First-principles data

Calculations on ε-FeSi (space group P213) with PET-OMATPES (a learned potential that was trained on r2SCAN), at its own relaxed structure and not DFT's yield a cell volume (Z = 4) of 85.68 Å³. With PET-MAD-S 1.6 (machine-learned potential), we obtain for cubic Zr2C a unit cell volume of 852.5 Å³ and a number of formula units Z of 16.